Compound; Symmetry; System; Theory; Remark; Result
Rb2KFeOF5; I4mm; -; HSE; -; sizes of the largest moments within atomic spheres (Fe) 3.13 μB
Gd2AgPtAl8Ge4; C2/m; -; HSE; -; "density of states within about 0.4 eV of the Fermi level 0.168 states/eV per atom; spin polarisation near the Fermi level 9.75 %; largest spin moment on one atom 7.119 μB"
RhNiZn2; Fm-3m; (110) slab, 6.2 Å film; LDA; -; density of states within about 0.2 eV of the Fermi level 0.642 states/eV per atom
Rh3PtGa2; Pmc2_1; -; r²SCAN; -; energy of formation -0.52 eV per atom
Au2CdHfSe2Te2; Fmm2; -; HSE; -; theoretical smallest direct gap 1.410 eV
Cs2Li2CoO4; P-1; -; r2SCAN+U shifted to the HSE06 gap; -; "refractive index at 589 nm (at 29° from b) 1.89; refractive index at 589 nm (at 28° from a) 1.95; refractive index at 589 nm (at 28° from c) 1.99"
low-temperature monoclinic BaBiO3; P2_1/c; -; r²SCAN; -; highest polar longitudinal frequency 526 cm-1
WMo4S4Se6; -; Te substituting for Se (site 1 of 6) in a sheet, 1 in 12; GGA-PBEsol; doubtful; ionization potential 5.67 eV
Eu2H2BrCl; P4mm; 151Eu Mössbauer spectrum; r²SCAN; -; mean isomer shift against EuF3 -12.8 mm/s
Ra2Rh3O8; P-1; -; r²SCAN; -; volume 15.3 Å³ per atom
Ag2ZnAlF7; Imma; -; r²SCAN; -; "energy above hull 1 meV/atom; cohesive energy 4.10 eV/atom; density 5.28 g/cm³"
Sn2MoO6; P2_1/c; temperature: 300; r²SCAN; without scattering by spins; "lattice thermal conductivity in its best direction at 300 K by the Boltzmann equation in r2SCAN 25.16 W/(m K); mean lattice thermal conductivity with one isotope of each element at 300 K by the Boltzmann equation in r2SCAN 23.04 W/(m K); lattice thermal conductivity along a at 300 K by the Boltzmann equation in r2SCAN 21.49 W/(m K); lattice thermal conductivity along b at 300 K by the Boltzmann equation in r2SCAN 20.29 W/(m K); lattice thermal conductivity along c at 300 K by the Boltzmann equation in r2SCAN 25.15 W/(m K)"
Mg3MoO6; R3; holes; HSE06 with spin–orbit coupling; -; "Seebeck coefficient at 900 K (doping 1e+18 per cm³) 856 μV/K; Seebeck coefficient at 900 K (doping 1e+19 per cm³) 658 μV/K; Seebeck coefficient at 900 K (doping 1e+20 per cm³) 460 μV/K; Seebeck coefficient at 900 K (doping 1e+21 per cm³) 265 μV/K"
LaAuO2; R-3m; -; r²SCAN; -; lowest optical phonon at the zone centre (negative if imaginary) 82.49 cm⁻¹
YBiOSe2; P4/nmm; -; r2SCAN+rVV10; -; bulk modulus 66 GPa
YAu3; Fm-3m; -; r²SCAN; -; "interband ε2 (3 eV) 2.7; interband ε2 (5 eV) 6.5"
CuMnP2S6; C2; -; r2SCAN+rVV10 shifted to the HSE06 gap; -; "theoretical onset above band gap 0.10 eV; onset of direct absorption at 10 per μm 1.17 eV; efficiency of an ideal solar cell 0.5 μm thick by direct absorption 28.3 %"
Au7Hg; I4/mmm; -; r²SCAN; -; energy of formation 0.02 eV per atom
MgAg5In2; I4/mmm; -; r²SCAN; -; "permittivity at 633 nm (ε1) -21; permittivity at 633 nm (ε2) 9.3"
Cs3(B12H12)Cl; R-3m; -; r²SCAN; -; "field gradient Vzz (Cs) -4.95 ×10²¹ V/m²; field gradient's asymmetry (Cs) 0.06; quadrupole coupling size (Cs) 0.411 MHz; highest NQR line (Cs) 0.088 MHz; field gradient Vzz (Cl) -0.31 ×10²¹ V/m²; field gradient's asymmetry (Cl) 0.00"
LuTi2Ga4; I4/mmm; -; PET-OMAD-S (machine-learned potential); without LO-TO splitting; top optical phonon 291 cm⁻¹
CuGaO2; Pna2_1; -; r²SCAN; -; "quadrupole coupling size (Ga) 2.90 MHz; highest NQR line (Ga) 1.51 MHz"
LiCe2CuO2Te2; P-4m2; -; r²SCAN; -; "electrons per atom (filled shells, O 2p) 4.7; band centre from the valence band top (filled shells, O 2p) -4.65 eV; electrons per atom (filled shells, Te 5s) 1.7; band centre from the valence band top (filled shells, Te 5s) -11.83 eV; electrons per atom (filled shells, Te 5p) 4.9; band centre from the valence band top (filled shells, Te 5p) -3.35 eV"
B2 ScRu; -; -; r²SCAN; -; bulk modulus 152 GPa